Calculated properties

## InNbTeO5(TeO3) (space group Pca2_1)
r²SCAN results
maximum e_33 over all directions: 2.75 C m⁻²
absolute value of the hydrostatic piezoelectric charge coefficient: 5.0 pC/N
longitudinal piezoelectric g constant maximised over direction: 56.7 mV m/N
max. thickness-mode k²: 10.3 %

## strontium calcium zinc nitride SrCaZnN2 (space group I4mm)
r²SCAN results
maximum e_33 over all directions: 0.60 C m⁻²
maximum longitudinal piezoelectric strain coefficient: 4.3 pC/N
largest shear piezoelectric strain coefficient: 6.5 pC/N
absolute value of the hydrostatic piezoelectric charge coefficient: 2.2 pC/N
longitudinal piezoelectric g constant maximised over direction: 31.9 mV m/N
max. thickness-mode k²: 1.3 %

## BeGeAs2 (space group I-42d)
r²SCAN results
maximum e_33 over all directions: 0.17 C m⁻²
maximum longitudinal piezoelectric strain coefficient: 1.2 pC/N
largest shear piezoelectric strain coefficient: 2.1 pC/N
absolute value of the hydrostatic piezoelectric charge coefficient: 0.0 pC/N
longitudinal piezoelectric g constant maximised over direction: 10.9 mV m/N
max. thickness-mode k²: 0.2 %

## Al10Si2O19 (space group Pm)
r²SCAN results
maximum e_33 over all directions: 0.51 C m⁻²
maximum longitudinal piezoelectric strain coefficient: 5.5 pC/N
largest shear piezoelectric strain coefficient: 6.4 pC/N
absolute value of the hydrostatic piezoelectric charge coefficient: 1.9 pC/N
longitudinal piezoelectric g constant maximised over direction: 90.2 mV m/N
max. thickness-mode k²: 3.1 %

## WMoTe2Se2 (space group P-6m2)
r²SCAN+rVV10 and r²SCAN results
maximum e_33 over all directions: 0.15 C m⁻²
maximum longitudinal piezoelectric strain coefficient: 1.2 pC/N
largest shear piezoelectric strain coefficient: 2.4 pC/N
absolute value of the hydrostatic piezoelectric charge coefficient: 0.0 pC/N
longitudinal piezoelectric g constant maximised over direction: 7.3 mV m/N
max. thickness-mode k²: 0.1 %

## 3R-MoS2 (space group R3m)
r²SCAN+rVV10 and r²SCAN results
maximum e_33 over all directions: 0.53 C m⁻²
maximum longitudinal piezoelectric strain coefficient: 3.1 pC/N
largest shear piezoelectric strain coefficient: 6.2 pC/N
absolute value of the hydrostatic piezoelectric charge coefficient: 1.9 pC/N
longitudinal piezoelectric g constant maximised over direction: 38.0 mV m/N
max. thickness-mode k²: 0.9 %

## Ba2CuSi2O7 (space group P-42_1m)
r²SCAN and HSE06 results
maximum e_33 over all directions: 0.14 C m⁻²
maximum longitudinal piezoelectric strain coefficient: 1.8 pC/N
largest shear piezoelectric strain coefficient: 5.0 pC/N
absolute value of the hydrostatic piezoelectric charge coefficient: 0.0 pC/N
longitudinal piezoelectric g constant maximised over direction: 23.2 mV m/N
max. thickness-mode k²: 0.1 %

## BaYCuFeO5 (space group P4mm)
PBEsol+U results
maximum e_33 over all directions: 2.09 C m⁻²
maximum longitudinal piezoelectric strain coefficient: 18.0 pC/N
largest shear piezoelectric strain coefficient: 14.4 pC/N
absolute value of the hydrostatic piezoelectric charge coefficient: 13.6 pC/N
longitudinal piezoelectric g constant maximised over direction: 79.3 mV m/N
max. thickness-mode k²: 14.6 %

## kiddcreekite Cu6SnWS8
r²SCAN results
maximum e_33 over all directions: 0.04 C m⁻²
maximum longitudinal piezoelectric strain coefficient: 0.7 pC/N
largest shear piezoelectric strain coefficient: 1.1 pC/N
absolute value of the hydrostatic piezoelectric charge coefficient: 0.0 pC/N
longitudinal piezoelectric g constant maximised over direction: 8.9 mV m/N
max. thickness-mode k²: 0.0 %